Calculated properties

| formula | symmetry | functional | result |
|---|---|---|---|
| Cd2P3I | C2/c | DFT (r2SCAN) | high-frequency dielectric constant 9.21; ε_0 − ε_∞ 7.41; real part of the refractive index 3.03; refractive index anisotropy (Δn) 0.015; reflectance R (hν < E_g) 0.254; electronic polarizability α_e 25.4 Å³ per formula unit |
| SrGeO3 | P-1 | DFT (r2SCAN) | high-frequency dielectric constant 3.00; min. optical phonon freq. 57 cm⁻¹; maximum zone-center phonon frequency with LO-TO splitting 839 cm⁻¹; dielectric factor 1/ε∞ − 1/ε0 in the Fröhlich coupling 0.220 |